Computed values

Task: estimate the band alignment (HSE06, as a correction to r2SCAN+rVV10) result for RuGdCa2O6(111) (space group C2/m) (remark: about 1.1 eV more on a face of like energy).
Answer: ΔEc relative to InP (HSE06, most stable surface) 0.43 eV